Calculated properties

Within DFT-r2SCAN, MnFe (Pmmn) is found to have an interband contribution to ε_2 at 3 eV of 20 and an interband contribution to ε_2 at 5 eV of 8.9.
Within r²SCAN+rVV10, La4NBrCl4 (C2/m) is found to have an interband contribution to ε_2 at 3 eV of 2.1 and an interband contribution to ε_2 at 5 eV of 1.7.
MgTi5Mn4 (P4/mmm) was studied in DFT-r2SCAN, where its interband contribution to ε_2 at 3 eV equals 22 and its interband contribution to ε_2 at 5 eV equals 9.1.
Within DFT-r2SCAN, Ag3Zn2Al3 (P-1) is found to have an interband contribution to ε_2 at 3 eV of 11 and an interband contribution to ε_2 at 5 eV of 3.1.